{"formula": "B2S2O9", "sg": "C2", "xc": "r2SCAN+rVV10", "energy of the self-trapped hole level above the valence band maximum [eV]": 2.94, "hole self-trapping energy [eV]": 1.16}
{"formula": "CNaO3Rb", "sg": "P6_3/mmc", "xc": "r2SCAN meta-GGA", "energy of the self-trapped hole level above the valence band maximum [eV]": 1.94, "hole self-trapping energy [eV]": 0.84}